Within r2SCAN, Sn3Pt4PdCa2 in P-4m2, no. 115 is found to have a ratio of absorption cross-section to particle volume for a small sphere suspended in water at wavelengths of 400 to 700 nm of 24 μm²/μm³ and a ratio of absorption cross-section to particle volume for a small sphere suspended in water at wavelengths of 700 to 1350 nm of 5.7 μm²/μm³.
Within r2SCAN, AlNi2Nb in P63/mmc, no. 194 is found to have a density of states N(E) averaged over approximately EF ± 0.2 eV of 0.563 states/eV per atom.
RuRhSr2O6 in R-3, no. 148 was studied in r2SCAN, where its electron eff. mass (ab plane) equals 0.38 m0 and its electron effective mass along the c axis equals 0.42 m0.
tetragonal ZrO2(101) covered by tetragonal NbAs(101), fit 3 was studied in r2SCAN+rVV10, where its shortest film–substrate distance equals 2.04 Å and its interface dipole potential step ΔV equals 0.419 eV.
ZnYCsSe3 in Cmcm, no. 63 was studied in r2SCAN+rVV10, where its Vzz at the Cs nucleus equals 5.55 ×10²¹ V/m², its asymmetry parameter of the electric field gradient at Cs equals 0.47, its magnitude of e²qQ/h at the Cs site equals 0.461 MHz, its maximum cesium nuclear quadrupole resonance (NQR) frequency equals 0.096 MHz, its Vzz at the Y nucleus equals 3.07 ×10²¹ V/m² and its asymmetry parameter of the electric field gradient at Y equals 0.21.
hexagonal HoH3 was studied in HSE06, where its intrinsic S at T = 300 K (DOS scattering model) equals 100 uV/K, its intrinsic S at T = 600 K (DOS scattering model) equals 69 uV/K and its intrinsic S at T = 900 K (DOS scattering model) equals 56 uV/K.
Within r2SCAN with HSE06 band edges, a Li_Sr center in ZrSr6O8 in Fm-3m, no. 225 is found to have a zero-phonon line for electron capture in charge state 0 of 4.13 eV, a Franck–Condon shift for electron capture at charge 0 of 1.14 eV, an avg. phonon energy (e⁻ capture at q = 0) of 44 meV, a lower bound on the electron–phonon coupling strength (Huang–Rhys S) for electron capture at defect charge 0 of 25.6, a classical nonradiative multiphonon (NMP) barrier for electron capture in charge state 0 of 1.97 eV and an emission maximum assuming radiative electron capture by a center of charge 0 of 2.99 eV.
A Se_P center in BaSi2P2 in P42mc, no. 105 was studied in DD-RSH-CAM, where its (0/+1) thermodynamic transition level above the valence band edge equals 1.28 eV and its (0/+1) thermodynamic transition level below the conduction band edge equals 0.04 eV.